First-principles data

| Crystal | Symmetry | Case | Functional | Remark | Result | expt. |
|---|---|---|---|---|---|---|
| Ba2Sr(BO3)2 | C2/m | temp. 300 K | r²SCAN | - | frequency at 50% cumulative lattice thermal conductivity 46 cm^-1; frequency at 90% cumulative lattice thermal conductivity 171 cm^-1 | - |
| BaEuZn2O2Se2 | P3m1 | - | r²SCAN | - | intraband plasma frequency 1.06 eV; root mean square (RMS) electron velocity on the Fermi surface 2.00 ×10⁵ m/s; ρλ 178 ×10⁻¹⁶ Ω m²; plasma frequency along the direction where it is lowest 0.29 eV; largest principal plasma frequency 1.28 eV; ρ0λ along the best axis 121 ×10⁻¹⁶ Ω m² | - |
| Ca3Ir2B | C2/c | - | r²SCAN | - | zz component of the B electric-field-gradient tensor in its principal axis system -2.57 ×10²¹ V/m²; EFG asymmetry parameter η at the B site 0.04; absolute value of the nuclear quadrupole coupling constant of boron 2.52 MHz; max. NQR freq. (B) 1.26 MHz | - |
| hexagonal gallium(II) telluride | P63/mmc | I_Te defect, growth conditions most conducive to defect formation | r²SCAN+rVV10 with HSE06 band edges | further charges may be stable | formation energy in the +1 charge state with the Fermi level at the valence band maximum 0.74 eV; formation energy in the 0 charge state with the Fermi level at the valence band maximum 1.52 eV; formation energy in the -1 charge state with the Fermi level at the valence band maximum 2.12 eV | - |
| TiO2(112) (I41/amd) deposited on As2Te3(001) | - | - | r²SCAN+rVV10 with HSE06 band edges | - | valence band offset ΔEv (positive if lower in As2Te3) -3.32 eV; conduction band offset ΔEc (positive if lower in As2Te3) -0.395 eV | - |
| Y3AlVS7 | P63 | - | r²SCAN | - | average atomic basin volume of yttrium from Bader analysis 14.6 Å^3; average atomic basin volume of aluminum from Bader analysis 4.9 Å^3; average atomic basin volume of vanadium from Bader analysis 10.4 Å^3; average atomic basin volume of sulfur from Bader analysis 26.9 Å^3 | - |
| Y5MgAu6 | Immm | - | r²SCAN | - | density of electronic states at εF 0.55 per eV per atom | - |
| TiNbRhAu | P4mm | - | r²SCAN | - | zz component of the Ti electric-field-gradient tensor in its principal axis system 0.58 ×10²¹ V/m²; EFG asymmetry parameter η at the Ti site 0.00; absolute value of the nuclear quadrupole coupling constant of titanium 3.44 MHz; max. NQR freq. (Ti) 0.738 MHz; zz component of the Nb electric-field-gradient tensor in its principal axis system 0.84 ×10²¹ V/m²; EFG asymmetry parameter η at the Nb site 0.00 | - |
| Cr3B4 | Immm | - | revPBE | - | E_f -0.4 eV atom⁻¹ | formation enthalpy = -281.2 kJ/mol (orthorhombic, 298 K) |
| Sc3ZnO | Pm-3m | neutral Vac_Zn defect, supercell size: 40 atoms | PBEsol | - | average DOS within approximately ±0.4 eV of the Fermi level 0.666 states/eV per atom | - |
| Sr3BiO3Cl3 | Pnma | - | r²SCAN | - | K/G 2.26; longitudinal acoustic velocity 3.49 km s⁻¹; speed of sound (transverse waves) 1.84 km s⁻¹; average acoustic velocity 2.05 km s⁻¹; Debye temperature (ΘD) 217 K; minimum lattice thermal conductivity 0.50 W/m-K | - |
| SnGe | P-3m1 | under an applied pressure of 4 GPa | PBEsol | - | in-plane ρ0 × λ (⊥ c) 31.49 10⁻¹⁶ Ω m²; ρ × λ parallel to the c axis 54.39 10⁻¹⁶ Ω m² | - |
| sodium tetrahydroborate | Pnma | - | Boltzmann equation in r²SCAN | - | mean relative phonon linewidth at 300 K (r2SCAN) 44.9 % | - |
| MnThI6 | P-31m | - | r²SCAN+U+rVV10 shifted to the HSE06 gap | - | absorption threshold for vertical transitions at α = 1 μm⁻¹ 3.29 eV; theoretical absorption edge offset above Eg 0.34 eV; absorption threshold for vertical transitions at α = 10 μm⁻¹ 3.80 eV; absorption coefficient at 589 nm from direct transitions 0.00 per μm; ideal solar cell efficiency η (thickness L = 0.5 μm, direct absorption) 2.0 % | - |
| MgAlCrO4 spinel (013) surface | Imma | outermost layer a half-occupied layer of Cr, subsurface 2 O, from the bulk band edges | HSE06 | - | E_vac − E_VBM 6.8 eV | - |
| perovskite strontium germanate | - | - | vdW-DF3-opt2 | - | isotropic shear modulus 127 GPa; orientation-averaged Young's modulus 306 GPa; orientation-averaged Poisson's ratio 0.207; c11 307 GPa; c12 108 GPa; c13 108 GPa | - |
| Co7Pt | Fm-3m | - | r²SCAN + SOC | - | orbital moment μL of Pt for spins parallel to the a axis 0.071 μ_B | - |
| Sr5PtAg | P21/m | - | r²SCAN | - | Sr-4d N(EF) per eV per Sr atom 0.70; Pt-5d N(EF) per eV per Pt atom 0.087; Ag-4d N(EF) per eV per Ag atom 0.026 | - |
| Ba(NH3)(BH4)2 | Pnma | - | r²SCAN | - | K/G 1.82; longitudinal acoustic velocity 3.75 km s⁻¹; speed of sound (transverse waves) 2.12 km s⁻¹; average acoustic velocity 2.35 km s⁻¹; Debye temperature (ΘD) 328 K; minimum lattice thermal conductivity 0.97 W/m-K | - |
| ScBO3(10-14) deposited on ScAlO3(100) | - | - | r²SCAN+rVV10 with HSE06 band edges | - | valence band offset ΔEv (positive if lower in ScAlO3) -0.30 eV; conduction band offset ΔEc (positive if lower in ScAlO3) -0.52 eV | - |
| Rb3Np2PuTe6 | P-31m | - | r²SCAN+rVV10 | - | hole effective mass in the ab plane 0.81 mₑ; mh* along c 19 mₑ | - |
| YTaN2 | P63/mmc | - | r²SCAN+SOC | doubtful: it includes the strain energy of another functional's geometry | E_f -1.6 eV atom⁻¹ | - |
| Na3Bi2CrSe6 | C2/m | - | r²SCAN+rVV10 | - | mean atoms-in-molecules (AIM) charge on Na 0.85 e; mean atoms-in-molecules (AIM) charge on Bi 1.17 e; mean atoms-in-molecules (AIM) charge on Cr 1.31 e; mean atoms-in-molecules (AIM) charge on Se -1.04 e | - |
| Cr4Ni15Ga | P4/mmm | - | r²SCAN + SOC | - | total spin magnetisation (μ₀M_spin) 0.42 T | - |